First-principles data

Ag2ZnGeS4 [I-42m] was studied in r²SCAN+D3(BJ)-ATM, where its volume of the unit cell (Z = 2) equals 338.9 Å³.
Within PBE, trigonal In3GaAl2N6 [P3m1] is found to have a volume of the unit cell (12 atoms) of 161.7 Å³ and a volume per atom of 13.48 Å³.
tetragonal Sr2GaTaO6 [I4/m] was studied in r2SCAN, where its volume of the unit cell (Z = 2) equals 245.2 Å³ and its volume per atom equals 12.26 Å³.
Within r2SCAN, rhombohedral ZrTa2CrC4 [R3m] is found to have a volume of the unit cell (hexagonal axes, 24 atoms) of 266.8 Å³.